Computed values

WPd12In3 (P4/mmm) / r2SCAN meta-GGA / energy above hull: 16 meV/atom / cohesive energy: 4.41 eV/atom / states at Fermi level: 0.39 per eV per atom / unenhanced Sommerfeld coefficient: 14.6 mJ/(mol K²) / density: 11.94 g/cm³ / formation energy with spin-orbit coupling: -0.380 eV/atom